| Formula | Symmetry | Theory | Result |
|---|---|---|---|
| Mg2ZrGeO6 | R3 | SevenNet-0 (machine-learned potential) | unit cell volume (hexagonal axes) 330.4 Å³; number of formula units Z 3 |
| Ba3RhSe5 | P63/mcm | DFT-r2SCAN | unit cell volume (18 atoms) 507.1 Å³; volume per atom 28.17 Å³ |